Calculated properties

Crystal	Symmetry	System	Theory	Result
BeNa2GeS4	No. 82	-	DFT-PBEsol	threshold energy for strong absorption (10 per micrometer) 3.352 eV; 589 nm reflectivity 19.13 %; real part of the complex refractive index at 589 nm 2.555; extinction coefficient at 589 nm 0.000; real part of the complex refractive index at 193 nm 2.469; extinction coefficient at 193 nm 2.015
TbCo3Ga2	No. 191	-	DFT-r2SCAN	bulk modulus B_0 133 GPa
MnPtS4	C2/m	(100) surface, ending in 2 S over MnPt	r2SCAN+rVV10	cleavage energy E_cl 21.9 meV/Å²; half the trace of the surface stress tensor (tensile positive) 0.3 N/m
Rb2CO3	No. 14	-	DFT-r2SCAN	maximum phonon frequency 1493 cm-1; frequency of the uppermost LO branch as q → 0 1493 cm-1; first moment of the normalized phonon density of states 415 cm-1; equivalent Debye temperature for the first phonon frequency moment 796 K; widest gap in the phonon density of states 456 cm-1; zero-point vibrational energy 77.2 meV atom⁻¹
TaW3	No. 123	-	EAM (force field)	volume 16.3 Å3/atom
KNa2AsO4	No. 121	-	DFT-HSE06	calculated smallest valence-to-conduction band separation at the same k-point 5.79 eV; calculated fundamental gap including spin–orbit effects 5.53 eV
RhFeP2	P21/m	-	DFT-PBEsol	density of states N(E) averaged over approximately E_F ± 0.2 eV 0.248 states/eV per atom
In6N4PAs	No. 156	pressure: 2 GPa	DFT-PBEsol	volume 18.4 Å3/atom
Ca3Gd4O9	R3	-	DFT-r2SCAN	ratio of bulk to shear moduli (K/G) 2.80; speed of longitudinal sound waves 5.41 km/s; transverse sound velocity 2.66 km/s; Debye sound velocity v_D 2.99 km/s; T_Debye 356 K; minimum phonon thermal conductivity 0.95 W/m-K
K2NaIn3Cl6	C2/m	-	r2SCAN+rVV10	density of states effective mass for electrons 1.4 mₑ; effective DOS N_c (T = 300 K) 4e+19 cm⁻³; CB1–CB2 separation 0.12 eV; effective mass of a hole (m*_h) 3.6 mₑ; hole density-of-states effective mass 3.3 mₑ; effective density of states in the valence band at room temperature 1.5e+20 cm⁻³
Pd8AgSn2	No. 71	-	DFT-r2SCAN	plasma energy ħω_p 4.64 eV; rms Fermi velocity ⟨v_F²⟩^(1/2) 6.59 ×10⁵ m/s; ρ_0 × λ 16.2 ×10⁻¹⁶ Ω m²; plasma frequency along the direction where it is lowest 4.37 eV; ħω_p (max) 5.12 eV; figure of merit ρλ along the optimal transport axis 14.1 ×10⁻¹⁶ Ω m²
Ni6RhPt3	No. 11	-	DFT-r2SCAN	saturation magnetic polarisation J_s 0.69 T; degree of spin polarisation at the Fermi energy -69 %
LiBGeS4	No. 82	78% unlike-species pairs, I-4 ordering	DFT-HSE06	calculated band gap E_g 2.59 eV
NbFeP	Pnma	(010) surface, 3.6 Å film	PBEsol+SOC	density of states N(E) averaged over approximately E_F ± 0.2 eV 0.991 states/eV per atom; largest atomic spin magnetic moment 0.893 Bohr magnetons; highest atom-resolved orbital moment m_L in absolute value 0.035 Bohr magnetons
KBi2CuS4	No. 36	Mg_Cu	DD-RSH-CAM	E(+/0) - E_VBM 1.63 eV; E_CBM - E(+/0) 0.00 eV
SrGa2(P2O7)2	No. 2	-	DFT-r2SCAN	maximum phonon frequency 1281 cm-1; frequency of the uppermost LO branch as q → 0 1279 cm-1; first moment of the normalized phonon density of states 509 cm-1; equivalent Debye temperature for the first phonon frequency moment 977 K; widest gap in the phonon density of states 155 cm-1; zero-point vibrational energy 94.7 meV atom⁻¹